## As1 Ga1
PET-OMat-S (machine-learned potential) results
volume of the unit cell (Z = 4): 190.7 Å³

## rhombohedral ordered Ge2.5Si1.5C (R3m, No. 160)
PBEsol results
volume of the unit cell (hexagonal axes): 517.6 Å³
number of atoms in the cell: 30

## B2 NbRu (Pm-3m)
PET-OMat-S (machine-learned potential) results
volume of the unit cell (Z = 1): 32.12 Å³
volume per atom: 16.06 Å³

## Ca1 O1
PET-MAD-S 1.6 (machine-learned potential) results
volume of the unit cell (8 atoms): 110.5 Å³

## brownmillerite-type Sr2MnAlO5
PBE+U results
volume of the unit cell (Z = 4): 473.8 Å³
volume per atom: 13.16 Å³

## tetragonal As2 Ba1 Cu1 Ru1 (I-4m2, No. 119)
LDA results
volume of the unit cell (Z = 2): 202.4 Å³
volume per atom: 20.24 Å³

## cubic perovskite CaZrO3
MS2 results
volume of the unit cell (5 atoms): 69.50 Å³

## rhombohedral Ho1 In1 S4 Tl2 (R-3m, No. 166)
r2SCAN+rVV10 results
volume of the unit cell (hexagonal axes, Z = 3): 589.4 Å³

## orthorhombic Ir1 O8 Ti1 W2 (Cmm2, No. 35)
PET-OMat-S (machine-learned potential) results
remark: doubtful: it relaxed to a cell whose proportions differ from the given one's by over 8%
volume of the unit cell: 278.1 Å³
number of atoms in the cell: 24
volume per atom: 11.59 Å³

## BaScCo3 (P3m1)
r2SCAN results
volume of the unit cell: 489.8 Å³
number of atoms in the cell: 20

## tetragonal F1 N1 Ti1 (P4/nmm, No. 129)
r2SCAN+rVV10 results
volume of the unit cell (6 atoms): 68.34 Å³

## trigonal S2 Sc2 Se1 (P-3m1, No. 164)
PBE+D3(BJ) results
volume of the unit cell (Z = 1): 134.9 Å³

## orthorhombic PdSe2 (Pbca)
HSE06+D3 results
volume of the unit cell (Z = 4): 250.3 Å³

## wurtzite HgSe (P63mc, No. 186)
PBE results
volume of the unit cell (Z = 2): 123.4 Å³
volume per atom: 30.86 Å³

## elpasolite Cs2NaBiCl6
revPBE results
volume of the unit cell (Z = 4): 1458 Å³

## tetragonal Ge4 Sn1 Te5 (I4/mmm, No. 139)
PBE results
volume of the unit cell: 569.0 Å³
number of formula units Z: 2

## cubic Ba1 F6 Li2 Pb1 (Fm-3m, No. 225)
HSE06 results
volume of the unit cell (40 atoms): 490.4 Å³

## tetragonal Al1 Ge1 O6 Ta1 (P42nm, No. 102)
r2SCAN results
volume of the unit cell: 179.3 Å³
number of atoms in the cell: 18

## trigonal Al1 Co1 Ni1 (P3m1, No. 156)
PET-OMat-S (machine-learned potential) results
volume of the unit cell: 72.77 Å³
number of atoms in the cell: 6
volume per atom: 12.13 Å³

## wurtzite-derived Mg2SbN3
HSE06 results
volume of the unit cell (24 atoms): 322.6 Å³

## LiPbCoF6 (P321)
PBE+U results
volume of the unit cell (27 atoms): 380.7 Å³
volume per atom: 14.10 Å³

## orthorhombic Sb1 Te3 Y4 (Cmmm, No. 65)
r2SCAN results
volume of the unit cell (16 atoms): 472.5 Å³
volume per atom: 29.53 Å³

## monoclinic Ge5 Si3 (Pm, No. 6)
PET-OMat-S (machine-learned potential) results
volume of the unit cell: 358.3 Å³
number of formula units Z: 2

## La2CCl2 (P-3m1)
MACE-MPA-0+D3(BJ) (machine-learned potential) results
volume of the unit cell (Z = 1): 126.3 Å³

## tetragonal Hg2 Se1 Te1 (P-4m2, No. 115)
HSE06 results
volume of the unit cell: 129.9 Å³
number of formula units Z: 1

## monoclinic Pb6 S2 Se1 Te3 (C2/m, No. 12)
PBEsol results
volume of the unit cell: 716.3 Å³
number of formula units Z: 2

## orthorhombic Al1 As1 Ga1 N1 (Pmn21, No. 31)
MACE-MPA-0 (machine-learned potential) results
volume of the unit cell (8 atoms): 132.2 Å³

## ZrSn3O8 (P2)
rigid-ion Morse (force field) results
volume of the unit cell (Z = 1): 144.6 Å³
volume per atom: 12.05 Å³

## tetragonal Na2 O12 P4 Pb1 (I4/mcm, No. 140)
r2SCAN results
volume of the unit cell: 1010 Å³
number of formula units Z: 4

## Sc2N (P-3m1)
MS-B86bl results
volume of the unit cell: 49.66 Å³
number of formula units Z: 1
volume per atom: 16.55 Å³

## monoclinic O8 Si1 Sn3 (C2/m, No. 12)
rigid-ion Morse (force field) results
volume of the unit cell: 263.8 Å³
number of formula units Z: 2

## triclinic Ag1 F5 Zn1 (P-1, No. 2)
r2SCAN results
volume of the unit cell (7 atoms): 95.76 Å³